DFT-r2SCAN gives Hf5MnRh4 (P4/mmm) a volume of the conventional unit cell of 168.8 Å³, a number of formula units Z of 1 and a volume per atom of 16.88 Å³.
r²SCAN+U predicts that LiCuP3O9 (P-1) has a unit cell volume (Z = 4) of 674.2 Å³.
r²SCAN+rVV10 predicts that Ba3SbF4 (Pbam) has a unit cell volume of 783.4 Å³ and a number of atoms in the cell of 32.
HSE06+D3 predicts that Ga2TeSe (Pnma) has a cell volume of 451.1 Å³ and a number of formula units Z of 4.
PET-OMat-S (machine-learned potential) gives LiHSe (Cc) a volume of the conventional unit cell of 223.5 Å³ and a number of formula units Z of 4.
DFT-r2SCAN gives Ag2HgIrF8 (P2/m) a unit cell volume (12 atoms) of 183.7 Å³.
DFT-HSE06 predicts that Ir2CuAl6 (P-3m1) has a unit-cell volume of 149.1 Å³ and a number of formula units Z of 1.
DFT (LDA) predicts that MnCoSi (Pnma) has a unit cell volume of 130.2 Å³ and a number of formula units Z of 4.